Simulation summary

At the DFT-r2SCAN level, K₃LiPb₂Sn₂ (Cmcm, #63) shows a lithium electric field gradient (V_zz) of -0.138 ×10²¹ V/m², a (V_xx − V_yy)/V_zz at the Li site of 0.19, a modulus of the lithium nuclear quadrupole coupling e²Qq/h of 0.134 MHz, a Li NQR frequency ν_NQR (highest line) of 0.067 MHz, a lead electric field gradient (V_zz) of -10.7 ×10²¹ V/m² and a (V_xx − V_yy)/V_zz at the Pb site of 0.89.
At the DFT-r2SCAN level, Sc₃HfRu₄ (R-3m, #166) shows a L* value of 72, a redness (a*) of -7, a b* coordinate in CIELAB colour space of 3 and a CIE 1976 a,b chroma of 7.
At the DFT-HSE06 level, HfTi₃Al₂ (P-3m1, #164) shows a density of states within about 0.4 eV of the Fermi energy of 0.707 states/eV per atom.
According to r2SCAN+rVV10, Ag₂TeSe (Cm, #8) has a 4p-projected electron count per Se site in the occupied bands of 4.6 and an occupied Se 4p band center relative to the Fermi level of -3.59 eV.
According to r2SCAN+rVV10, Ca4YSe5 (I4/mmm) has a 4d-projected electron count per Y site in the occupied bands of 2.1, a 4p-projected electron count per Se site in the occupied bands of 5.2 and an occupied Se 4p band center relative to the Fermi level of -4.37 eV.
According to DFT-HSE06, chalcopyrite CuGaSe2 (I-42d) (+3.6% shear strain between [110] and [001]) has a calculated E_g of 1.33 eV. Experimentally, unstrained CuGaSe2 (I-42d) has a band gap of 1.68 eV (bulk).
According to DFT-r2SCAN, Cs₂CoMnS₄ (Fddd, #70) has a mean atomic spin moment of cobalt including its induced spin density of 3.3 μ_B and a mean atomic spin moment of manganese including its induced spin density of 3.3 μ_B.
According to MACE-MPA-0 (machine-learned potential), Cu₃AsSe₄ (P-43m, #215) has a V/N of 22.3 Å³ per atom.
According to r2SCAN, against HSE06's band edges, Bi on Si's site in GeSiS4 (I-4) has an acceptor transition level relative to the valence band maximum of 1.75 eV and a min(E_T − E_V, E_C − E_T) for the deepest defect level of 1.75 eV.
At the r2SCAN+SOC level, n-type conduction in YScO₃ (R-3, #148) shows a Seebeck coefficient α for a doping density of 1e+18/cm³ at 600 K of -796 uV/K, a Seebeck coefficient α for a doping density of 1e+19/cm³ at 600 K of -598 uV/K, a Seebeck coefficient α for a doping density of 1e+20/cm³ at 600 K of -400 uV/K and a Seebeck coefficient α for a doping density of 1e+21/cm³ at 600 K of -211 uV/K.
At the r2SCAN+SOC level, Mg₂AuGaSe₄ (I-42m, #121) (remark: The undoped crystal's own electrons and holes change the coefficient by 10 μV/K or more up to 10¹⁸ per cm³ at 900 K, and the second set's often at heavier doping and lower temperature too. Those values hang on the gap, and on giving electrons and holes the same relaxation time. r2SCAN usually makes a gap too narrow. HSE06 gives these bands a gap of 1.85 eV) shows an intrinsic S_aa(900 K) of -619 uV/K and an intrinsic S_cc(900 K) of -665 uV/K.
At the r2SCAN+U level, Mg₂NiF₆ (P4₂/mnm, #136) (at 300 K) shows a median mean free path Λ of thermal energy carriers of 25 nm, a κ-weighted median phonon speed of 3.5 km/s and a median lifetime of heat-carrying phonons of 6.6 ps.
According to DFT-r2SCAN, MnZrS3 (P21/m) (at 600 K) has a lattice thermal conductivity along the a axis of 1.4 W/(m·K), a lattice thermal conductivity along the b axis of 2.5 W/(m·K) and a κ_ph ∥ c of 2.2 W/(m·K).
According to DFT-r2SCAN, Nd3Si2O8Cl (C2/c) (remark: 4f levels left out) has an E_above_hull of 0.0 meV/atom and a ρ of 5.49 g/cm^3.
According to DFT-PBEsol, Hf₅Mo₃O (P4/mmm, #123) has a magnetic moment per atom of 0.00 μB per atom.
At the PET-OMat-S (machine-learned potential) level, YCu₃P₂ (C2/m, #12) shows a lowest zone-centre optic mode frequency (negative when imaginary) of 72.32 1/cm.
At the r2SCAN+rVV10 level, C₈H₈CuN₆O₄ (P2₁/c, #14) shows an E_exf per unit area of 14.2 meV Å⁻², an exfoliation energy per atom of 12 meV/atom, a monolayer ionization energy of 3.84 eV and an electron affinity of the monolayer of 2.81 eV.
According to DFT-r2SCAN, MgZn₁₄Ga (Amm2, #38) has an unscreened plasma frequency of 7.44 eV, a root-mean-square Fermi velocity of 12.0 ×10⁵ m/s, a figure of merit ρ_0λ of 11.5 ×10⁻¹⁶ Ω m², an ω_p,min of 6.58 eV, a maximum plasma frequency of 8.48 eV and a figure of merit ρλ along the optimal transport axis of 9.68 ×10⁻¹⁶ Ω m².
According to DFT-r2SCAN, Si substituting for O (Si_{O}) in glassy O₆₀In₄₀ (mean over sites, Fermi level at the valence band's top, against Si and O2 molecules) (remark: the same calculation in HSE06 failed its lab check; a learned potential made the glass; only 1 of 5 sites gave a value) has a ΔE_f (charge state +2) of -1.57 eV, a ΔE_f (charge state 0) of 2.32 eV and a ΔE_f (charge state -2) of 9.79 eV.
At the r2SCAN+SOC level, hole-type charge carriers in anti-K2NiF4-type Ba₄Sb₂O (remark: The undoped crystal's own electrons and holes change the coefficient by 10 μV/K or more up to 10¹⁸ per cm³ at 900 K, and the second set's often at heavier doping and lower temperature too. Those values hang on the gap, and on giving electrons and holes the same relaxation time. r2SCAN usually makes a gap too narrow. HSE06 gives these bands a gap of 0.95 eV) shows a Seebeck coefficient α for a doping density of 1e+18/cm³ at 600 K of 497 uV/K, a Seebeck coefficient α for a doping density of 1e+19/cm³ at 600 K of 303 uV/K, a Seebeck coefficient α for a doping density of 1e+20/cm³ at 600 K of 136 uV/K and a Seebeck coefficient α for a doping density of 1e+21/cm³ at 600 K of 62 uV/K.
According to r2SCAN+rVV10, the Cu(111) [Fm-3m]/YTaO₄(010) [P2/c] interface has a closest atomic contact across the interface of 2.12 angstrom and an interface dipole of 0.933 eV.
At the DFT-PBEsol level, LuCo₂Ge₂ (I4/mmm, #139) (-1.5% uniaxial strain along [001]) shows a lowest zone-centre optic mode frequency (negative when imaginary) of 108.5 1/cm.
According to r2SCAN+D3(BJ), CdHOBr (P6₃mc, #186) has a lowest zone-centre optic mode frequency (negative when imaginary) of 35.69 1/cm, a mean electronic dielectric constant ε_∞ of 3.838, a direction-averaged n(0) of 1.959 and an optical birefringence (extraordinary minus ordinary) of -0.060.
According to DFT-r2SCAN, Nb₆NiGa (Pm-3, #200) has a magnetic moment per atom of 0.23 μB per atom.